With r2SCAN+U+rVV10, we obtain for InV(BF4)F2 [P1, #1] a volume of 15.6 Å³/atom.

Calculations on K2CrHf2Se6 (potassium chromium hafnium selenide) [C2/m, #12] with r2SCAN+rVV10 yield a mean energy of the filled selenium 4p states measured from the valence band edge of -3.62 eV.

With r2SCAN+rVV10, we obtain for In–Ga–Zn–Si–O glass (22.3 at.% In, 6.9 at.% Ga, 6.9 at.% Zn, 4.5 at.% Si and 59.5 at.% O) (remark: a learned potential made the glass) a mass density (ρ) of 5.989 g/cm3, a Young's modulus E of 103.502 GPa, a mean cation coordination number of 4.992, an average bond length of 2.048 Å and a formation energy per atom of -1.950 eV per atom.

Calculations on KCaBO3 [C2/m, #12] with r²SCAN yield an energy offset between the first and second valence bands of 0.05 eV.